Simulation summary

* a-ZrAlTaOx (Zr:Al:Ta = 53:36:11): r2SCAN+rVV10 (remark: a learned potential made the glass) vibrational entropy at 300 K 2.04 k_B per atom, zero-point energy 75.9 meV/atom
* a-Si-B-O-N (cation ratio Si:B = 91:9, N/(N+O) = 0.24): r2SCAN+rVV10 (remark: a learned potential made the glass) vibrational entropy at 300 K 1.52 k_B per atom, zero-point energy 109 meV/atom
* a-SiLaBOx (Si:La:B = 50:40:10): r2SCAN+rVV10 (remark: a learned potential made the glass) vibrational entropy at 300 K 2.23 k_B per atom, zero-point energy 86.6 meV/atom
* a-SiAlBMgOx (Si:Al:B:Mg = 42:31:16:11): r2SCAN+rVV10 (remark: a learned potential made the glass) vibrational entropy at 300 K 1.68 k_B per atom, zero-point energy 102 meV/atom
* amorphous Ta44Al36Hf13Si7 oxide: r2SCAN+rVV10 (remark: a learned potential made the glass) vibrational entropy at 300 K 2.18 k_B per atom, zero-point energy 79.5 meV/atom
* a-As–Se (7 at.% As and 93 at.% Se): r2SCAN+rVV10 (remark: a learned potential made the glass) vibrational entropy at 300 K 5.40 k_B per atom, zero-point energy 24.3 meV/atom
* amorphous Zn41Ga32In27 oxide: r2SCAN+rVV10 (remark: a learned potential made the glass) vibrational entropy at 300 K 2.66 k_B per atom, zero-point energy 62.6 meV/atom
* a-SiCN (atomic ratio Si:C:N = 22:64:14, density 2.626 g/cm³): r2SCAN+rVV10 (remark: a learned potential made the glass) vibrational entropy at 300 K 0.971 k_B per atom, zero-point energy 135 meV/atom